Computed values

When HgZn3SSe3 (Cm, monoclinic) is calculated with SevenNet-0 (machine-learned potential), the cell volume per atom is 24.4 A^3/atom. When In5P3AsSb (Cm, monoclinic) is calculated with PET-MAD-S 1.6 (machine-learned potential), the G_H is 27.10 GPa, the VRH Young's modulus is 70.30 GPa, the Poisson's ratio from the Hill-averaged bulk and shear moduli is 0.297, the empirical-model Hv is 4.092 GPa, the polycrystalline longitudinal sound velocity is 4.273 km s⁻¹ and the transverse wave speed c_T in a polycrystalline solid is 2.295 km s⁻¹. We ran DFT-r2SCAN on Sr2NiPd4Ge3 (P-4m2, tetragonal) and found that its nearest-neighbour Pd–Ge distance is 2.52 Å, its nearest-neighbour Ni–Pd distance is 2.53 Å and its nearest-neighbour Sr–Pd distance is 3.29 Å. When Na8TiAs4 (Fd-3m, cubic) is calculated with DFT-r2SCAN, the centroid of the Na-projected phonon DOS is 149 cm-1, the centroid of the Ti-projected phonon DOS is 255 cm-1 and the centroid of the As-projected phonon DOS is 129 cm-1. When amorphous As18Se63Te19 is calculated with r2SCAN+rVV10 (remark: a learned potential made the glass), the mass density (ρ) is 4.677 g/cm3, the E is 15.559 GPa, the mean coordination number is 2.220, the average bond distance is 2.479 Å and the formation energy relative to the pure elements is 0.040 eV atom⁻¹. When Ti3FeIr2 (P4/mmm) is calculated with DFT-r2SCAN, the magnitude of the spin contribution to the iron magnetic moment in the presence of SOC is 1.89 Bohr magnetons. When InBiS (P21/m, monoclinic) is calculated with MS2, the electronic DOS in a window of about ±0.2 eV centered on the Fermi energy is 0.163 states/eV per atom. When SrSc2S4 (Pnma, orthorhombic) is calculated with DFT-r2SCAN, the convex hull distance ΔE_hull is 0.0 meV per atom, the cohesive energy (E_coh) is 5.41 eV atom⁻¹ and the calculated density is 3.34 g/cm3. We ran r2SCAN + spin-orbit coupling on holes in Ba2YO3F (P4/nmm) and found that its largest ratio of power factor to scattering time at room temperature with a thermopower of at least 100 μV/K in magnitude is 13 ×10¹⁰ W/(m K² s). We ran r2SCAN's bands fitted to HSE06's (with spin-orbit coupling) on CdIn2SiAs4 (I-42m, tetragonal) and found that its HSE06 band gap of the underlying bands, including spin–orbit coupling is 1.14 eV. We ran DFT-r2SCAN on Sc3Zr3CuTe2 (P-62m, hexagonal) and found that its incompressibility is 90 GPa. When the I_Se defect in δ-gallium monoselenide (P63mc, hexagonal) (2a site at x = 0, y = 0, z = 0.36, growth conditions giving the lowest defect formation energy) is calculated with r2SCAN+rVV10 with HSE06 band edges, the charge-state +1 formation energy (E_F at the VB maximum) is 0.50 eV, the charge-state 0 formation energy (E_F at the VB maximum) is 1.78 eV and the charge-state -1 formation energy (E_F at the VB maximum) is 3.07 eV.